DFT results

Within r2SCAN with HSE06 band edges, interstitial yttrium (Y<sub>i</sub>) in La<sub>3</sub>YO<sub>6</sub> (R-3) (at the chemical potential limit most favorable to the defect) (remark: further charges may be stable) is found to have a formation energy with Fermi level at valence band top (charge +3) of -9.59 eV and a formation energy with Fermi level at valence band top (charge +2) of -5.61 eV.
Within r2SCAN+rVV10, Fm-3m Rh(100) on I-42m Cu2CdSnTe4(001) (remark: this method failed a lab check: work of separation) is found to have a work of separation of 2.83 J/m².
BaMg<sub>5</sub>Ge<sub>2</sub> (Immm) was studied in r²SCAN, where its field gradient Vzz (Ba) equals 6.77 ×10²¹ V/m², its field gradient's asymmetry (Ba) equals 0.27, its quadrupole coupling size (Ba) equals 38.6 MHz, its highest NQR line (Ba) equals 19.5 MHz, its field gradient Vzz (Ge) equals -2.19 ×10²¹ V/m² and its field gradient's asymmetry (Ge) equals 0.87.
Within r2SCAN + spin-orbit coupling, In<sub>2</sub>SiS<sub>3</sub> (P-1) is found to have a undoped conductivity over relaxation time (900 K) of 0.0010 ×10¹⁸ per Ω m s.